Within r2SCAN meta-GGA, YNiC2 (Amm2) is found to have a theoretical band gap of 0.00 eV.
CrSiSe3 (P312) was studied in r2SCAN+rVV10, where its theoretical band gap equals 0.00 eV.
zinc-blende aluminum arsenide (F-43m) (-1% [111] uniaxial strain) was studied in DFT (PBE), where its theoretical band gap equals 1.54 eV. Measurements on unstrained AlAs (F-43m) find a band gap of 2.16 eV (approximate).
Mo3TlS3 (P6_3/m) was studied in HSE06 hybrid DFT, where its theoretical band gap equals 0.00 eV.